Q: What does HSE06 give for Sn vacancy in spinel Sn3N4 (Fd-3m) (site 16d at 0.5 0.5 0.5)?
A: The transition level above valence band (+1/0) is 1.55 eV and the transition level below conduction band (+1/0) is 0.08 eV.

Task: estimate the HSE06 result for Sr3Nb2TiO9 (P-3m1).
Answer: density of states within about 0.4 eV of the Fermi level 0.189 states/eV per atom

Task: estimate the r2SCAN result for Pd2AuZn (Fm-3m).
Answer: computed band gap 0.00 eV

Q: What does r2SCAN+rVV10 give for C15H16AlN3O (P-1)?
A: The energy above hull is 255 meV/atom, the cohesive energy is 4.94 eV/atom and the density is 1.42 g/cm³.

Task: estimate the r2SCAN result for the (01-12) surface of Ba3Ru2O9 (R-3c) (ending in O over BaO).
Answer: tensile surface stress averaged over directions 1.0 N/m

Q: What does r2SCAN with spin–orbit coupling give for electrons in Ag2CdSnTe3S (Cm) (remark: The undoped crystal's own electrons and holes change the coefficient by 10 μV/K or more up to 10¹⁸ per cm³ at 600 K and up to 10¹⁹ at 900 K, and the second set's often at heavier doping and lower temperature too. Those values hang on the gap, and on giving electrons and holes the same relaxation time. r2SCAN usually makes a gap too narrow. HSE06 gives these bands a gap of 0.57 eV)?
A: The Seebeck coefficient at 900 K (doping 1e+18 per cm³) is -97 μV/K, the Seebeck coefficient at 900 K (doping 1e+19 per cm³) is -160 μV/K and the Seebeck coefficient at 900 K (doping 1e+20 per cm³) is -140 μV/K.

Q: What does r2SCAN give for Pt3InSb2 (Cmcm)?
A: The electrons per atom (filled shells, Sb 5s) is 1.7, the band centre from the Fermi level (filled shells, Sb 5s) is -9.98 eV, the electrons per atom (filled shells, Sb 5p) is 3.2 and the band centre from the Fermi level (filled shells, Sb 5p) is -4.32 eV.

Task: estimate the r2SCAN+rVV10 result for Mg5BiSb2 (Immm).
Answer: wavelength (dip in reflectance) 460 nm and reflectance (dip in reflectance) 43 %

Task: estimate the r2SCAN result for CaLaRh5As2 (P4/mmm).
Answer: colour CIELAB (L*) 80, colour CIELAB (a*) 0.00, colour CIELAB (b*) 9 and colour CIELAB (C*) 9

Q: What does HSE06 give for Zr5Cu2Al (I4/mmm) (remark: doubtful: it includes the strain energy of another functional's geometry)?
A: The formation energy is -0.18 eV per atom.

Task: estimate the r2SCAN+U result for SnVF4 (C2/c).
Answer: nearest neighbours (V–F) 2.07 Å and nearest neighbours (Sn–F) 2.29 Å

Q: What does PBEsol give for the (100) surface of Au6Ag2Zn3 (C2/m) (9.2 Å film)?
A: The work function is 4.69 eV.

Q: What does r2SCAN with spin–orbit coupling give for Au3SnP7 (P2_1/m) (remark: The undoped crystal's own electrons and holes change the coefficient by 10 μV/K or more up to 10¹⁹ per cm³ at 300 K, up to 10²⁰ at 600 K and up to 10²⁰ at 900 K, and the second set's often at heavier doping and lower temperature too. Those values, of which some even have their sign reversed, hang on the gap, and on giving electrons and holes the same relaxation time. r2SCAN usually makes a gap too narrow. HSE06 gives these bands a gap of 0.47 eV)?
A: The undoped Seebeck coefficient (best conducting, 300 K) is 130 μV/K, the undoped Seebeck coefficient (best conducting, 600 K) is 124 μV/K, the undoped Seebeck coefficient (best conducting, 900 K) is 113 μV/K, the undoped Seebeck coefficient (second, 300 K) is -320 μV/K, the undoped Seebeck coefficient (second, 600 K) is -245 μV/K and the undoped Seebeck coefficient (second, 900 K) is -213 μV/K.

Task: estimate the r2SCAN result for SrVTeO6 (P-31c) (at 300 kelvin).
Answer: lattice thermal conductivity 3.5 W/(m K), isotopically pure lattice thermal conductivity 3.5 W/(m K), lattice thermal conductivity in 100 nm grains 2.7 W/(m K), lattice thermal diffusivity 1.5 mm²/s, isochoric heat capacity 2.26 MJ/(m³ K) and heat capacity weighted anharmonic linewidth percent of frequency 3.5

Task: estimate the r2SCAN result for Ba2CaAu4Ge3 (P-4m2).
Answer: permittivity at 633 nm (ε1) 3.3 and permittivity at 633 nm (ε2) 21

Task: estimate the r2SCAN+U result for Co2Fe3Sb(PO4)6 (P1).
Answer: computed least direct gap 2.95 eV and computed band gap with spin-orbit coupling 2.83 eV

Task: estimate the r2SCAN result for MnPt3Sb8 (R-3).
Answer: mean Bader charge (Mn) 0.56 e, mean Bader charge (Pt) -0.87 e and mean Bader charge (Sb) 0.25 e

Q: What does r2SCAN+rVV10 give for BiRuTe (P2_1/c)?
A: The lattice thermal conductivity along a at 300 K by the Boltzmann equation in r2SCAN is 11.97 W/(m K), the lattice thermal conductivity along b at 300 K by the Boltzmann equation in r2SCAN is 12.04 W/(m K), the lattice thermal conductivity along c at 300 K by the Boltzmann equation in r2SCAN is 12.34 W/(m K), the free path beyond which half of the heat is carried at 300 K by the Boltzmann equation in r2SCAN is 133.8 nm, the mean lattice thermal conductivity with one isotope of each element at 300 K by the Boltzmann equation in r2SCAN is 12.17 W/(m K) and the share of the heat-carrying phonons' scattering that is by four-phonon collisions at 300 K by the Boltzmann equation in r2SCAN is 2.0 %.

Q: What does r2SCAN give for the (111) surface of Ti6Al2C (Fm-3m) (18.9 Å film) (remark: doubtful: it includes the strain energy of another functional's geometry)?
A: The surface energy is 1.88 J/m².

Q: What does r2SCAN give for HfCo6Ge6 (P6/mmm)?
A: The nearest neighbours (Co–Ge) is 2.40 Å, the nearest neighbours (Ge–Ge) is 2.46 Å and the nearest neighbours (Hf–Ge) is 2.61 Å.

Q: What does r2SCAN give for Sr2TbCu2GaO7 (Ima2) (at 600 kelvin)?
A: The lattice thermal conductivity within one 100 nm grain (a) is 1.2 W/(m K), the lattice thermal conductivity within one 100 nm grain (b) is 1.9 W/(m K) and the lattice thermal conductivity within one 100 nm grain (c) is 2.1 W/(m K).

Task: estimate the PBEsol result for Ba2UCuO6 (I4/m) (remark: doubtful: the cell is unstable against strain in DFT).
Answer: elastic constant C11 197.8 GPa, elastic constant C12 92.79 GPa, elastic constant C13 81.82 GPa, elastic constant C33 108.8 GPa and elastic constant C44 -17.48 GPa

Task: estimate the r2SCAN result for ScTi3N4 (Cmmm).
Answer: resistivity times mean free path along worst axis 8.74 ×10⁻¹⁶ Ω m²

Q: What does HSE06 give for the (100) surface of LaIrSbO (P4/nmm) (10.5 Å film)?
A: The computed band gap is 0.00 eV.

Q: What does r2SCAN give for Zr2MnAu (P4/mmm)?
A: The states at the Fermi level per eV per atom of its element (Zr 4d) is 0.77, the states at the Fermi level per eV per atom of its element (Mn 3d) is 0.24 and the states at the Fermi level per eV per atom of its element (Au 5d) is 0.087.

Q: What does r2SCAN give for ordered Zn0.5Cd0.5InF3 (P4/mmm) (P = 3 GPa)?
A: The volume is 15.1 Å³ per atom.

Task: estimate the BEEF-vdW result for LaNi7O12 (Im-3) (P = 6 GPa).
Answer: net magnetic moment 0.23 μB per atom

Task: estimate the r2SCAN result for reznitskyite (CaMgVO4F).
Answer: electron mass (at 7° from the normal to the bc plane) 4.3 m_e, electron mass (at 7° from c) 7.0 m_e and electron mass (along b) 7.4 m_e

Q: What does r2SCAN give for Y3SbO6 (I2_13)?
A: The volume is 15.2 Å³ per atom.

Q: What does r2SCAN+rVV10 give for PtIrSe4 (P2/m)?
A: The elastic constant (C44) is 56.1 GPa, the elastic constant (C55) is 25.2 GPa, the elastic constant (C66) is 27.6 GPa, the elastic constant (C15) is 0.9 GPa, the elastic constant (C25) is -9.1 GPa and the elastic constant (C35) is 10.7 GPa.

Q: What does r2SCAN with spin–orbit coupling give for V2Fe3Pt4 (C2/m)?
A: The magnetic anisotropy constant is 0.74 MJ/m³, the magnetic anisotropy energy is 0.12 meV per magnetic atom, the magnetic anisotropy field is 3.3 T, the magnetic hardness parameter is 1.73, the bound on the energy product is 62 kJ/m³ and the spin magnetisation is 0.56 T.

Q: What does mTASK give for SrBaPCl (P3m1)?
A: The mean electron effective mass is 0.93 electron masses.